1. Pa3Rh3Sb4 (I-43d), Se on Sb's site, in the growth that favours it most: r2SCAN with HSE06 band edges (remark: further charges may be stable) formation energy for EF in the middle of the band gap 0.65 eV
2. Ni5O8 (R-3m, No. 166): r2SCAN+U mass per unit volume 5.25 g/cc, E_compound − E_competing phases 59 meV/atom
3. CoPdIrO6 (P-31c, No. 163), 193Ir Mössbauer spectroscopy: r²SCAN isomer shift at Ir nuclei with respect to a metallic Ir absorber 0.64 mm/s
4. SrBi2PbO6 (R3): HSE (remark: doubtful: it includes the strain energy of another functional's geometry) formation energy per atom -1.4 eV atom⁻¹